Computed values

M06-SX run on Al3B2As5 [R3m] finished: calculated E_g (direct) = 1.405 eV
PBE0 run on vaterite lutetium orthoborate [C2/c] finished: magnetic moment = 0.00 μB/atom
r2SCAN+U run on Mn7(HPO4)4(PO4)2 [P-1] finished: Curie–Weiss θ = -25 K
r2SCAN meta-GGA run on alpha-trilithium antimonide, at a temperature of 300 K finished: phonon frequency below which 50% of the heat is carried = 55 cm-1, phonon frequency below which 90% of the heat is carried = 95 cm-1